Computed values

Crystal & Functional & Result \\
\hline
monolayer PtTe2 on Co(0001) & r2SCAN+rVV10 & work of separation without relaxation 1.496 J/m²; monolayer–substrate separation 2.404 angstrom; work function Φ of the contact 5.236 eV; vacuum-level shift ΔE_vac upon sheet adsorption -0.565 eV \\
Ir(110)/1L WS2 contact & r2SCAN+rVV10 & work of separation without relaxation 1.718 J/m²; monolayer–substrate separation 2.178 angstrom; work function Φ of the contact 4.891 eV \\
NbS2/1L GeSe contact & r2SCAN+rVV10 & work of separation without relaxation 0.441 J/m²; monolayer–substrate separation 3.039 angstrom; work function Φ of the contact 6.281 eV; vacuum-level shift ΔE_vac upon sheet adsorption -1.053 eV \\
graphite/1L WSi2N4 contact & r2SCAN+rVV10 & work of separation without relaxation 0.365 J/m²; monolayer–substrate separation 3.29 angstrom; work function Φ of the contact 4.31 eV; vacuum-level shift ΔE_vac upon sheet adsorption 0.145 eV \\